Calculated properties

| Crystal | Symmetry | Method | Real permittivity ε′ at 633 nm | ε2 at 633 nm |
|---|---|---|---|---|
| orthorhombic Pd5Cu2Al | Pbam | r²SCAN | -8.2 | 17 |
| TmCu2Si2 | I4/mmm | r²SCAN | 0.38 | 20 |